DFT results

Ti2AuSi2 (P4/mbm)
functional: DFT-r2SCAN
plasma frequency: 2.71 eV
rms Fermi velocity: 2.88 ×10⁵ m/s
resistivity times mean free path: 20.8 ×10⁻¹⁶ Ω m²
lowest plasma frequency: 2.47 eV
highest plasma frequency: 3.12 eV
resistivity times mean free path along best axis: 16.1 ×10⁻¹⁶ Ω m²

Y2Rh5InSi2 (P4/mbm)
functional: DFT-r2SCAN
plasma frequency: 3.35 eV
rms Fermi velocity: 5.10 ×10⁵ m/s
resistivity times mean free path: 23.6 ×10⁻¹⁶ Ω m²
lowest plasma frequency: 1.82 eV
highest plasma frequency: 5.21 eV
resistivity times mean free path along best axis: 10.4 ×10⁻¹⁶ Ω m²

Ca3Ni2Ge4 (C2/m)
functional: DFT-r2SCAN
plasma frequency: 3.37 eV
rms Fermi velocity: 4.14 ×10⁵ m/s
resistivity times mean free path: 19.9 ×10⁻¹⁶ Ω m²
lowest plasma frequency: 2.12 eV
highest plasma frequency: 4.36 eV
resistivity times mean free path along best axis: 11.7 ×10⁻¹⁶ Ω m²

AgSnSb2Te4 (P2/m)
functional: r2SCAN+rVV10
plasma frequency: 5.36 eV
rms Fermi velocity: 7.88 ×10⁵ m/s
resistivity times mean free path: 14.3 ×10⁻¹⁶ Ω m²
lowest plasma frequency: 5.11 eV
highest plasma frequency: 5.54 eV
resistivity times mean free path along best axis: 13.8 ×10⁻¹⁶ Ω m²

Sr2RhSi3 (Fmmm)
functional: DFT-r2SCAN
plasma frequency: 3.49 eV
rms Fermi velocity: 4.82 ×10⁵ m/s
resistivity times mean free path: 22.1 ×10⁻¹⁶ Ω m²
lowest plasma frequency: 0.94 eV
highest plasma frequency: 4.24 eV
resistivity times mean free path along best axis: 15.3 ×10⁻¹⁶ Ω m²

Pb2MgFeO6 (R3)
functional: r2SCAN+U
plasma frequency: 0.44 eV
rms Fermi velocity: 1.61 ×10⁵ m/s
resistivity times mean free path: 670 ×10⁻¹⁶ Ω m²
lowest plasma frequency: 0.36 eV
highest plasma frequency: 0.56 eV
resistivity times mean free path along best axis: 495 ×10⁻¹⁶ Ω m²

Mg4IrIn3 (P4/mmm)
functional: DFT-r2SCAN
plasma frequency: 7.06 eV
rms Fermi velocity: 10.6 ×10⁵ m/s
resistivity times mean free path: 11.3 ×10⁻¹⁶ Ω m²
lowest plasma frequency: 6.61 eV
highest plasma frequency: 7.27 eV
resistivity times mean free path along best axis: 10.8 ×10⁻¹⁶ Ω m²

Y3RhPd2InSn2 (Amm2)
functional: DFT-r2SCAN
plasma frequency: 3.48 eV
rms Fermi velocity: 4.66 ×10⁵ m/s
resistivity times mean free path: 19.6 ×10⁻¹⁶ Ω m²
lowest plasma frequency: 2.56 eV
highest plasma frequency: 4.54 eV
resistivity times mean free path along best axis: 11.6 ×10⁻¹⁶ Ω m²

tulameenite (FePt2Cu)
functional: DFT-r2SCAN
plasma frequency: 3.13 eV
rms Fermi velocity: 4.17 ×10⁵ m/s
resistivity times mean free path: 23.3 ×10⁻¹⁶ Ω m²
lowest plasma frequency: 2.84 eV
highest plasma frequency: 3.65 eV
resistivity times mean free path along best axis: 16.3 ×10⁻¹⁶ Ω m²

ZrAuGe2 (P4/nmm)
functional: DFT-r2SCAN
plasma frequency: 4.41 eV
rms Fermi velocity: 5.83 ×10⁵ m/s
resistivity times mean free path: 15.7 ×10⁻¹⁶ Ω m²
lowest plasma frequency: 3.92 eV
highest plasma frequency: 4.64 eV
resistivity times mean free path along best axis: 14.6 ×10⁻¹⁶ Ω m²

Ba5LaPd4 (C2/m)
functional: DFT-r2SCAN
plasma frequency: 2.38 eV
rms Fermi velocity: 3.95 ×10⁵ m/s
resistivity times mean free path: 36.3 ×10⁻¹⁶ Ω m²
lowest plasma frequency: 2.31 eV
highest plasma frequency: 2.46 eV
resistivity times mean free path along best axis: 33.6 ×10⁻¹⁶ Ω m²

Ta6Mo5Co (Immm)
functional: DFT-r2SCAN
plasma frequency: 4.45 eV
rms Fermi velocity: 4.80 ×10⁵ m/s
resistivity times mean free path: 13.1 ×10⁻¹⁶ Ω m²
lowest plasma frequency: 3.92 eV
highest plasma frequency: 4.97 eV
resistivity times mean free path along best axis: 10.8 ×10⁻¹⁶ Ω m²

TiTaSi2As2 (P4mm)
functional: DFT-r2SCAN
plasma frequency: 3.62 eV
rms Fermi velocity: 5.23 ×10⁵ m/s
resistivity times mean free path: 20.8 ×10⁻¹⁶ Ω m²
lowest plasma frequency: 2.07 eV
highest plasma frequency: 4.18 eV
resistivity times mean free path along best axis: 15.8 ×10⁻¹⁶ Ω m²

Ba3Ag9Ga2 (Immm)
functional: DFT-r2SCAN
plasma frequency: 3.41 eV
rms Fermi velocity: 4.71 ×10⁵ m/s
resistivity times mean free path: 21.6 ×10⁻¹⁶ Ω m²
lowest plasma frequency: 3.09 eV
highest plasma frequency: 3.88 eV
resistivity times mean free path along best axis: 17.6 ×10⁻¹⁶ Ω m²

BaPd3Au2 (P6/mmm)
functional: DFT-r2SCAN
plasma frequency: 3.68 eV
rms Fermi velocity: 4.79 ×10⁵ m/s
resistivity times mean free path: 21.2 ×10⁻¹⁶ Ω m²
lowest plasma frequency: 2.90 eV
highest plasma frequency: 4.88 eV
resistivity times mean free path along best axis: 14.3 ×10⁻¹⁶ Ω m²

Li2CuSn (F-43m)
functional: DFT-r2SCAN
plasma frequency: 6.87 eV
rms Fermi velocity: 10.5 ×10⁵ m/s
resistivity times mean free path: 11.1 ×10⁻¹⁶ Ω m²

Nb12RhAu3 (Pmmm)
functional: DFT-r2SCAN
plasma frequency: 2.66 eV
rms Fermi velocity: 1.86 ×10⁵ m/s
resistivity times mean free path: 14.8 ×10⁻¹⁶ Ω m²
lowest plasma frequency: 2.57 eV
highest plasma frequency: 2.72 eV
resistivity times mean free path along best axis: 14.5 ×10⁻¹⁶ Ω m²

Zr4BBr6 (Pbam)
functional: r2SCAN+rVV10
plasma frequency: 1.75 eV
rms Fermi velocity: 3.27 ×10⁵ m/s
resistivity times mean free path: 80.3 ×10⁻¹⁶ Ω m²
lowest plasma frequency: 0.19 eV
highest plasma frequency: 3.02 eV
resistivity times mean free path along best axis: 28.0 ×10⁻¹⁶ Ω m²

Ge5Se6 (C2/m)
functional: DFT-r2SCAN
plasma frequency: 2.89 eV
rms Fermi velocity: 4.36 ×10⁵ m/s
resistivity times mean free path: 28.4 ×10⁻¹⁶ Ω m²
lowest plasma frequency: 2.74 eV
highest plasma frequency: 3.06 eV
resistivity times mean free path along best axis: 25.5 ×10⁻¹⁶ Ω m²

HfMoAl (Imma)
functional: DFT-r2SCAN
plasma frequency: 4.27 eV
rms Fermi velocity: 4.16 ×10⁵ m/s
resistivity times mean free path: 12.3 ×10⁻¹⁶ Ω m²
lowest plasma frequency: 4.05 eV
highest plasma frequency: 4.49 eV
resistivity times mean free path along best axis: 11.5 ×10⁻¹⁶ Ω m²

SrPt2Ga2 (I4/mmm)
functional: DFT-r2SCAN
plasma frequency: 4.01 eV
rms Fermi velocity: 5.75 ×10⁵ m/s
resistivity times mean free path: 19.9 ×10⁻¹⁶ Ω m²
lowest plasma frequency: 3.45 eV
highest plasma frequency: 4.94 eV
resistivity times mean free path along best axis: 16.1 ×10⁻¹⁶ Ω m²

BaRu2B2 (I4/mmm)
functional: DFT-r2SCAN
plasma frequency: 2.29 eV
rms Fermi velocity: 2.55 ×10⁵ m/s
resistivity times mean free path: 27.9 ×10⁻¹⁶ Ω m²
lowest plasma frequency: 0.75 eV
highest plasma frequency: 2.75 eV
resistivity times mean free path along best axis: 19.5 ×10⁻¹⁶ Ω m²

CaIrIn2Ga2 (Pmma)
functional: DFT-r2SCAN
plasma frequency: 3.56 eV
rms Fermi velocity: 7.17 ×10⁵ m/s
resistivity times mean free path: 29.2 ×10⁻¹⁶ Ω m²
lowest plasma frequency: 2.99 eV
highest plasma frequency: 4.34 eV
resistivity times mean free path along best axis: 19.4 ×10⁻¹⁶ Ω m²

TmNiIn (P-62m)
functional: DFT-r2SCAN
plasma frequency: 3.86 eV
rms Fermi velocity: 3.65 ×10⁵ m/s
resistivity times mean free path: 14.1 ×10⁻¹⁶ Ω m²
lowest plasma frequency: 3.09 eV
highest plasma frequency: 5.07 eV
resistivity times mean free path along best axis: 8.75 ×10⁻¹⁶ Ω m²